Simulation summary

According to PBEsol, tetragonal ZnMg$_{3}$Se$_{3}$S (P4/mmm) has a cell volume (8 atoms) of 152.7 Å³. At the MACE-MPA-0 (machine-learned potential) level, AlTaO4 (Cmmm) shows a cell volume (Z = 2) of 127.4 Å³. At the PBEsol level, rhombohedral Ge$_{7}$Sn$_{5}$ (R3) shows a cell volume (hexagonal axes) of 990.5 Å³, a number of atoms in the cell of 36 and a volume per atom of 27.51 Å³. At the r2SCAN level, orthorhombic RuNiW (Cmcm) shows a cell volume of 161.6 Å³, a number of atoms in the cell of 12 and a volume per atom of 13.47 Å³. At the r2SCAN level, tetragonal AlAc$_{3}$N (P4/mbm) shows a cell volume of 300.9 Å³ and a number of atoms in the cell of 10. At the r²SCAN+U level, LaCrO3 (Pnma) shows a cell volume (Z = 4) of 235.8 Å³ and a volume per atom of 11.79 Å³. According to vdW-DF-cx, Co2MnGe (Fm-3m) has a cell volume of 181.8 Å³ and a number of atoms in the cell of 16. At the SevenNet-0+D3(BJ) (machine-learned potential) level, rhombohedral ZnSeSC$_{2}$O$_{6}$F$_{6}$ (R3) shows a cell volume (hexagonal axes) of 687.2 Å³ and a number of atoms in the cell of 51.